First-principles data

MoNi2Si2 (P4/mbm, tetragonal)
functional: r²SCAN
electronic DOS at the Fermi energy: 0.13 per eV per atom

Ca3Cu2Zn3 (Cmcm, orthorhombic)
functional: r²SCAN
electronic DOS at the Fermi energy: 0.64 per eV per atom

Pr3Ni2Ga2 (Pbcm)
functional: r²SCAN
electronic DOS at the Fermi energy: 0.64 per eV per atom

Ba2SrPt (Pnna)
functional: r²SCAN
electronic DOS at the Fermi energy: 0.42 per eV per atom

SrAu4Sn6 (I-42m, tetragonal)
functional: r²SCAN
electronic DOS at the Fermi energy: 0.28 per eV per atom

Zr4NS (I41md, tetragonal)
functional: r²SCAN
electronic DOS at the Fermi energy: 0.53 per eV per atom

Hf3Pd4P4 (Pm, monoclinic)
functional: r²SCAN
electronic DOS at the Fermi energy: 0.089 per eV per atom

CaRh2Ga (P63/mmc)
functional: r²SCAN
electronic DOS at the Fermi energy: 0.46 per eV per atom

Mo2Fe3Ni (P63/mmc, hexagonal)
functional: r²SCAN
electronic DOS at the Fermi energy: 1.06 per eV per atom

YFeAl3 (Pnma, orthorhombic)
functional: r²SCAN
electronic DOS at the Fermi energy: 0.37 per eV per atom

Zr4TiGa3 (Pmm2)
functional: r²SCAN
electronic DOS at the Fermi energy: 0.82 per eV per atom

Sc6Co2Ga (Immm, orthorhombic)
functional: r²SCAN
electronic DOS at the Fermi energy: 0.81 per eV per atom

TiNb2Si2 (P4/mbm, tetragonal)
functional: r²SCAN
electronic DOS at the Fermi energy: 0.24 per eV per atom

Pd6AlTe (P4/mmm, tetragonal)
functional: r²SCAN
electronic DOS at the Fermi energy: 0.46 per eV per atom

Mn6CoRh (P4/mmm, tetragonal)
functional: r²SCAN
electronic DOS at the Fermi energy: 0.48 per eV per atom

CaLa2YS4 (P2/m)
functional: r²SCAN
electronic DOS at the Fermi energy: 0.43 per eV per atom

CaLa2Sc2In5 (P4/mbm, tetragonal)
functional: r²SCAN
electronic DOS at the Fermi energy: 0.68 per eV per atom

TaIr2Pd (P4/mmm, tetragonal)
functional: r²SCAN
electronic DOS at the Fermi energy: 0.67 per eV per atom

Sr2Rh4AgSb3 (P-4m2, tetragonal)
functional: r²SCAN
electronic DOS at the Fermi energy: 0.64 per eV per atom

HfRh2IrB (P4/mmm)
functional: r²SCAN
electronic DOS at the Fermi energy: 0.038 per eV per atom

BaNi2Ga3 (Cmcm, orthorhombic)
functional: r²SCAN
electronic DOS at the Fermi energy: 0.47 per eV per atom

Ca2NiPt3Ge4 (P-4m2, tetragonal)
functional: r²SCAN
electronic DOS at the Fermi energy: 0.46 per eV per atom

MoPt2Ge2Si (Pmc21, orthorhombic)
functional: r²SCAN
electronic DOS at the Fermi energy: 0.21 per eV per atom

SrCaN (P21/m, monoclinic)
functional: r2SCAN+rVV10
electronic DOS at the Fermi energy: 0.27 per eV per atom

Y2Ni5Cu5 (Pmmm, orthorhombic)
functional: r²SCAN
electronic DOS at the Fermi energy: 0.36 per eV per atom

Fe14CoGa (Cmmm)
functional: r²SCAN
electronic DOS at the Fermi energy: 0.45 per eV per atom

Y2Ni3P4 (P-4m2, tetragonal)
functional: r²SCAN
electronic DOS at the Fermi energy: 0.31 per eV per atom

Y2Zn17 (P63/mmc, hexagonal)
functional: r²SCAN
electronic DOS at the Fermi energy: 0.23 per eV per atom

Sc2Co5AlB2 (P4/mbm, tetragonal)
functional: r²SCAN
electronic DOS at the Fermi energy: 0.23 per eV per atom

K2TlCdBr6 (P21/c, monoclinic)
functional: r2SCAN+rVV10
electronic DOS at the Fermi energy: 0.38 per eV per atom

Hf2GaAl6 (C2/m, monoclinic)
functional: r²SCAN
electronic DOS at the Fermi energy: 0.28 per eV per atom

LaRuBN (P4/nmm)
functional: r²SCAN
electronic DOS at the Fermi energy: 0.43 per eV per atom